[DFT-r2SCAN] K2LiGaF6 (Fm-3m): unit cell volume = 498.0 Å³, number of formula units Z = 4, volume per atom = 12.45 Å³
[DFT-r2SCAN] Sc2Co3Cu (R-3m): cell volume (hexagonal axes, 18 atoms) = 252.7 Å³
[DFT-HSE06] Zr4AlGe (I422, tetragonal): conventional cell volume (Z = 2) = 244.5 Å³
[r²SCAN+rVV10] CrTeSe4 (P2/c): unit cell volume = 288.4 Å³, number of atoms in the cell = 12, volume per atom = 24.03 Å³
[DFT (LDA)] ZrPtZn (Cmcm): unit cell volume = 198.2 Å³, number of formula units Z = 4
[r²SCAN+rVV10] LiAl5Sb5I (Pmn21): volume of the conventional unit cell (Z = 4) = 1420 Å³
[DFT-PBEsol] Ce2Pt5RhB2 (I4/mmm): unit cell volume (20 atoms) = 320.1 Å³, volume per atom = 16.00 Å³
[rigid-ion Morse (force field)] MgZn3O4 (R3m, rhombohedral): cell volume V (hexagonal axes) = 282.4 Å³, number of formula units Z = 3